Calculated properties

r2SCAN+U predicts that Sr(VO)2(PO4)2 (Fdd2) (at 600 K) has a lattice thermal conductivity along the a axis of 2.3 W/(m K), a b-axis lattice thermal conductivity of 2.1 W/(m K) and a lattice thermal conductivity along [001] of 3.0 W/(m K).

r2SCAN+rVV10 with HSE06 band edges gives Pnma YCrO3(001) on P31c Si3N4(10-10) a valence-band offset (YCrO3 minus Si3N4) of -1.06 eV and a conduction-band offset (YCrO3 minus Si3N4) of -2.77 eV.

r2SCAN+rVV10 with HSE06 band edges gives a missing nitrogen atom in C6H6N4O3Pb (P-1) (2i site, fractional coordinates 0.32, 0.63, 0.91, in equilibrium with the competing phases the host would decompose into) (remark: further charges may be stable; Its formation energy is below zero at every Fermi level, so either the crystal takes up this defect in bulk, or a competing phase that would limit it isn't listed) a midgap formation energy of -1.34 eV.

r2SCAN+rVV10 gives Mn4GeS8 (R-3m) a DOS near EF (about ±0.4 eV) of 0.319 states/eV per atom, a spin polarisation near the Fermi level of 82.30 % and a maximum local spin moment of 4.130 Bohr magnetons.

HSE06 gives LaBeH5 (Imm2) a calculated Eg of 0.00 eV.

HSE06 gives Ca vacancy in CaY2ZrO6 (R3) a (3+/2+) charge transition level below the CBM of 5.18 eV, a (2+/+) charge transition level above the VBM of 1.20 eV, a (2+/+) charge transition level below the CBM of 5.03 eV, a (-/2-) charge transition level above the VBM of 1.43 eV and a (-/2-) charge transition level below the CBM of 4.80 eV.

r2SCAN shifted to the HSE06 gap gives NaPr2OsO6 (P21/c) (remark: 4f levels left out) a calculated absorption edge offset above Eg of 0.02 eV, a photon energy at which the direct absorption coefficient reaches 10 μm⁻¹ of 3.00 eV, a direct absorption coefficient at 589 nm of 0.00 per μm and a η_max of an ideal 0.5 μm thick solar cell (direct transitions only) of 6.6 %.

r²SCAN gives ZrIr5Al4 (P4/mmm) a R(450 nm) of 43 %, a R(550 nm) of 47 %, a R(633 nm) of 48 % and a R(650 nm) of 48 %.

r2SCAN with HSE06's shift predicts that amorphous Ge31In18S41Te10 (remark: a learned potential made the glass; this method failed a lab check: Tauc gap, between like materials) has a calculated band gap energy by the Tauc method of 0.744 eV.

r2SCAN+rVV10 predicts that Na6ZnBr8 (Fm-3m) has a net spin moment of 0.00 μ_B/atom.

r2SCAN+rVV10 predicts that a L12 NbRh3(110)/hexagonal Zr5Ge3(10-10) junction has a work of separation of 4.95 J/m2, a minimum interfacial distance of 2.47 Å and a ΔΦ (NbRh3 relative to Zr5Ge3) of 0.79 eV.

r²SCAN gives Rb2CO3 (P21/c) an electron–LO-phonon coupling constant αe of 4.41, an electron polaron stabilization energy of 156 meV, a polaron effective mass m*p (electron) of 1.7 m₀ and an effective LO phonon energy ħω_LO of 33 meV.